DFT results

Q: What does rVV10 give for triclinic TiZrHf2S4Se4 (P1) (remark: doubtful: the cell and its end members may not have kept one structure)?
A: The energy of mixing ΔE_mix (reference states: HfZrS2Se2 and HfTiS2Se2, both in space group Cm) is 4.591 meV atom⁻¹.